Ag-Ga compound AgGa4 (Imma, orthorhombic) by DFT (r2SCAN) → nearest-neighbour Ga–Ga distance 2.71 Å, first-neighbor distance r(Ag–Ga) 2.75 Å
Y4Pt3Ga16 (P4/mmm) by DFT (r2SCAN) → first-neighbor distance r(Pt–Ga) 2.54 Å, nearest-neighbour Ga–Ga distance 2.57 Å, first-neighbor distance r(Y–Ga) 2.98 Å
BaSr2 (Cmcm) by DFT (r2SCAN) → first-neighbor distance r(Ba–Sr) 4.37 Å
CsB3S5 (P212121) by DFT (r2SCAN) → first-neighbor distance r(B–S) 1.79 Å, first-neighbor distance r(Cs–S) 3.57 Å
K2SmYS4 (potassium samarium yttrium sulfide) (P2/m, monoclinic) by r2SCAN+rVV10 → first-neighbor distance r(Y–S) 2.77 Å, first-neighbor distance r(Sm–S) 2.81 Å, first-neighbor distance r(K–S) 3.16 Å
Ti9Mn2Ru18B8 (P4/mbm) by DFT (r2SCAN) → first-neighbor distance r(Ru–B) 2.15 Å, nearest-neighbour Mn–Mn distance 2.46 Å, first-neighbor distance r(Ti–Ru) 2.54 Å, first-neighbor distance r(Ti–B) 2.62 Å
AuIn2Te (gold indium telluride) (Pmn21, orthorhombic) by r2SCAN+rVV10 → first-neighbor distance r(Au–In) 2.73 Å, first-neighbor distance r(In–Te) 2.95 Å
C13H15N3O2S (P-1) by r2SCAN+rVV10 → first-neighbor distance r(H–N) 1.02 Å, first-neighbor distance r(C–H) 1.08 Å, first-neighbor distance r(C–N) 1.32 Å, nearest-neighbour C–C distance 1.39 Å, first-neighbor distance r(O–S) 1.43 Å
NaCu2RuCl8 (P-1) by r2SCAN+rVV10 → first-neighbor distance r(Cu–Cl) 2.23 Å, first-neighbor distance r(Ru–Cl) 2.29 Å, first-neighbor distance r(Na–Cl) 2.73 Å
Ba2SrF6 (barium strontium fluoride) (Immm, orthorhombic) by DFT (r2SCAN) → first-neighbor distance r(Sr–F) 2.52 Å, first-neighbor distance r(Ba–F) 2.66 Å
PbGdAgSe3 (lead gadolinium silver selenide) (P21/m, monoclinic) by r2SCAN+rVV10 → first-neighbor distance r(Ag–Se) 2.62 Å, first-neighbor distance r(Gd–Se) 2.87 Å, first-neighbor distance r(Pb–Se) 3.10 Å
Zr-Pd-In compound Zr2Pd2In (P4/mbm, tetragonal) by DFT (r2SCAN) → nearest-neighbour Pd–Pd distance 2.74 Å, first-neighbor distance r(Zr–Pd) 2.74 Å, first-neighbor distance r(Pd–In) 2.96 Å
NaCdC2O6 (C2/c, monoclinic) by DFT (r2SCAN) → first-neighbor distance r(C–O) 1.26 Å, first-neighbor distance r(Cd–O) 2.25 Å, first-neighbor distance r(Na–O) 2.32 Å
Ga2Ge2O7 (P21/c, monoclinic) by DFT (r2SCAN) → first-neighbor distance r(Ge–O) 1.72 Å, first-neighbor distance r(Ga–O) 1.82 Å
RuBiAs (ruthenium bismuth arsenide) (P21/c, monoclinic) by DFT (r2SCAN) → first-neighbor distance r(Ru–As) 2.39 Å, first-neighbor distance r(Ru–Bi) 2.77 Å
Sn5As4S (I4/mmm, tetragonal) by DFT (r2SCAN) → first-neighbor distance r(Sn–As) 2.86 Å, first-neighbor distance r(Sn–S) 2.87 Å
K5HF4 (C2/m) by DFT (r2SCAN) → first-neighbor distance r(K–F) 2.65 Å, first-neighbor distance r(K–H) 2.72 Å
La-Ag-Au compound La2Ag3Au4 (Fmmm, orthorhombic) by DFT (r2SCAN) → nearest-neighbour Ag–Ag distance 2.75 Å, nearest-neighbour Au–Au distance 2.89 Å, first-neighbor distance r(La–Au) 3.14 Å
Hf-Co compound HfCo (Cmcm, orthorhombic) by DFT (r2SCAN) → first-neighbor distance r(Hf–Co) 2.56 Å
AgScSe2 (silver scandium selenide) (P212121, orthorhombic) by DFT (r2SCAN) → first-neighbor distance r(Ag–Se) 2.70 Å, first-neighbor distance r(Sc–Se) 2.70 Å
HfFeRuGe (F-43m) by DFT (r2SCAN) → first-neighbor distance r(Fe–Ge) 2.64 Å, first-neighbor distance r(Hf–Fe) 2.64 Å, first-neighbor distance r(Hf–Ru) 2.64 Å
Cs2GeSe4 (C2/m, monoclinic) by r2SCAN+rVV10 → first-neighbor distance r(Ge–Se) 2.28 Å, nearest-neighbour Se–Se distance 2.37 Å, first-neighbor distance r(Cs–Se) 3.63 Å
La6Mg2CoNi (I4/m) by DFT (r2SCAN) → first-neighbor distance r(La–Co) 2.58 Å, first-neighbor distance r(La–Ni) 2.68 Å, first-neighbor distance r(La–Mg) 3.63 Å
Mg4Au5Ge (magnesium gold germanide) (P4/mmm, tetragonal) by DFT (r2SCAN) → first-neighbor distance r(Mg–Au) 2.81 Å, first-neighbor distance r(Au–Ge) 2.86 Å
Pd-Cu-Zn compound PdCu6Zn (P-6m2, hexagonal) by DFT (r2SCAN) → nearest-neighbour Cu–Cu distance 2.53 Å, first-neighbor distance r(Cu–Zn) 2.58 Å, first-neighbor distance r(Pd–Cu) 2.58 Å
Zr2Co12P7 (zirconium cobalt phosphide) (P-6, hexagonal) by DFT (r2SCAN) → first-neighbor distance r(Co–P) 2.11 Å, first-neighbor distance r(Zr–P) 2.76 Å
CaFeO3 (calcium iron oxide) (P-1, triclinic) by r2SCAN+U → first-neighbor distance r(Fe–O) 1.82 Å, first-neighbor distance r(Ca–O) 2.36 Å
Mg-Ga-Bi compound Mg3GaBi2 (C2/m, monoclinic) by r2SCAN+rVV10 → first-neighbor distance r(Mg–Bi) 3.00 Å, first-neighbor distance r(Mg–Ga) 3.03 Å
Tl3Th2PuTe6 (thallium thorium plutonium telluride) (C2/m, monoclinic) by r2SCAN+rVV10 → first-neighbor distance r(Th–Te) 3.16 Å, first-neighbor distance r(Pu–Te) 3.19 Å, first-neighbor distance r(Tl–Te) 3.42 Å
CsAg3Se2 (cesium silver selenide) (C2/m, monoclinic) by r2SCAN+rVV10 → first-neighbor distance r(Ag–Se) 2.60 Å, first-neighbor distance r(Cs–Se) 3.61 Å
Co2Sc2Ge2C (C2/m, monoclinic) by DFT (r2SCAN) → first-neighbor distance r(Co–C) 1.74 Å, first-neighbor distance r(Co–Ge) 2.31 Å, first-neighbor distance r(Sc–C) 2.43 Å
RbCr2HfO8 (C2/m) by r2SCAN+U → first-neighbor distance r(Cr–O) 1.60 Å, first-neighbor distance r(Hf–O) 2.05 Å, first-neighbor distance r(Rb–O) 2.99 Å